r2SCAN's bands fitted to HSE06's (with spin-orbit coupling) run on silver gallium telluride (AgGa5Te8) [P-42m], temperature: 600, bands: hse06, carriers: electrons, doping: 19 finished: E_g used (HSE06+SOC) = 0.85 eV
r2SCAN's bands fitted to HSE06's (with spin-orbit coupling) run on Cu2ZnSnS4 [I-4] finished: E_g used (HSE06+SOC) = 1.31 eV
r2SCAN's bands fitted to HSE06's (with spin-orbit coupling) run on lead sulfide (Pb2S5) [C2], temperature: 300, bands: hse06, carriers: holes, doping: 19 finished: E_g used (HSE06+SOC) = 1.58 eV